Simulation summary

When TiGe3O8 (space group P2/m, #10) is calculated with rigid-ion Morse (force field), the volume of the unit cell (12 atoms) is 115.9 Å³ and the volume per atom is 9.659 Å³.